## Cu<sub>3</sub>TaTe<sub>2</sub>Se<sub>2</sub> (#216), temperature: 900, doping: 19
r2SCAN with spin-orbit coupling results
electron inertial (conductivity) effective mass at 900 K for n = 10¹⁹ cm⁻³: 3.01 m0
peak thermoelectric power factor (PF) for electrons at 900 K with a constant relaxation time of 10 fs: 16.3 μW/(cm K²)
maximum n-type power factor along the best axis at 900 K (τ = 10 fs): 16.3 μW/(cm K²)
hole inertial (conductivity) effective mass at 900 K for p = 10¹⁹ cm⁻³: 0.94 m0
p-type PF_max (900 K, τ = 10 fs): 36.5 μW/(cm K²)
(S²σ)_max for hole doping along the highest-PF axis (CRTA, τ = 10 fs, T = 900 K): 36.5 μW/(cm K²)